{"compound": "copper(I) sulfide (Cu2S)", "space_group": "P21, #4", "method": "DFT (r2SCAN)", "sunlight absorbed by an opaque piece [%]": 67, "daylight through a 10 nm film [%]": 49, "width of hyperbolic range [eV]": 0.00, "mean interband ε2 from 800 to 2500 nm": 5.6}
{"compound": "GaRhNb2", "space_group": "Pmmm, #47", "method": "DFT (r2SCAN)", "states at the Fermi level [per eV per atom]": 0.56}
{"compound": "zirconium germanate (ZrGeO4)", "space_group": "I41/amd, #141", "method": "DFT (r2SCAN)", "distance to the next valence band [eV]": 0.08}
{"compound": "BaPbSr2Hf2S8", "space_group": "Amm2", "method": "HISS", "calculated band gap [eV]": 2.02}
{"compound": "Ag3CaTe3", "space_group": "R-3, #148", "method": "r²SCAN+rVV10", "states at the Fermi level [per eV per atom]": 0.48}
{"compound": "ZnNdCsTe3", "space_group": "Cmcm, #63", "method": "r²SCAN+rVV10 and r²SCAN", "hole Frohlich coupling": 1.74, "hole polaron binding [meV]": 29, "hole polaron mass [m_e]": 0.66, "mean longitudinal polar phonon [meV]": 17}
{"compound": "Ti3Si4", "space_group": "I4/mmm, #139", "method": "r²SCAN+rVV10+SOC", "density of states within about 0.2 eV of the Fermi level [states/eV per atom]": 0.814}
{"compound": "BiKCsO3", "space_group": "C2/c, #15", "method": "DFT (r2SCAN)", "colour CIELAB (L*)": 40, "colour CIELAB (a*)": -4, "colour CIELAB (b*)": -3, "colour CIELAB (C*)": 5}
{"compound": "Cs3CoCl5", "space_group": "I4/mcm", "method": "r²SCAN+U+rVV10", "magnetisation [T]": 0.12}
{"compound": "TiPtGeSi", "space_group": "P4mm, #99", "method": "hybrid DFT (HSE06)", "calculated band gap [eV]": 0.00}
{"compound": "V3Sc2O8", "space_group": "C2/m, #12", "system": "(100) slab, 9.9 Å thick layer", "method": "r²SCAN+rVV10", "surface ionization energy [eV]": 1.71}
{"compound": "NbTmSr2O6", "space_group": "Imm2, #44", "system": "gap: G0W0, wavelength: 193, thickness: 500", "method": "G₀W₀@r²SCAN", "remark": "4f levels left out", "calculated band gap by G0W0 to which the spectrum is moved [eV]": 5.14}
{"compound": "ordered Ga0.5Al0.5PO4", "space_group": "C2, #5", "method": "DFT (r2SCAN)", "mean Bader basin volume (Ga) [Å³]": 8.7, "mean Bader basin volume (Al) [Å³]": 3.5, "mean Bader basin volume (P) [Å³]": 2.7, "mean Bader basin volume (O) [Å³]": 18.6}
{"compound": "Ta2Ti2C3", "space_group": "C2/m, #12", "method": "PBEsol+DMFT", "largest lasting moment of a d shell in the paramagnet [μB]": 0.054, "largest instantaneous moment of a d shell [μB]": 1.535, "mass enhancement of the quasiparticles": 1.067}
{"compound": "Yb6BaSi7O24", "space_group": "P21/m, #11", "method": "DFT (r2SCAN)", "hole mass (along c) [m_e]": 6.8}
{"compound": "ordered AlSb0.125As0.875", "space_group": "F-43m, #216", "system": "substitutional chromium on the aluminum site (Cr(Al)), at (0.13, 0.13, 0.13) on a 16e lattice site", "method": "r²SCAN with HSE06 band edges", "zero phonon line (hole capture at charge -1) [eV]": 1.22, "relaxation energy (hole capture at charge -1) [eV]": 0.14, "mean phonon energy (hole capture at charge -1) [meV]": 33, "lower bound on the Huang Rhys factor (hole capture at charge -1)": 4.1, "classical barrier to nonradiative capture (hole capture at charge -1) [eV]": 2.15, "emission peak if radiative (hole capture at charge -1) [eV]": 1.08}